The 151Eu Mössbauer spectrum of Eu2Mg17 (P63/mmc) was studied in DFT-r2SCAN, where its mean isomer shift against EuF3 equals -10.3 mm/s.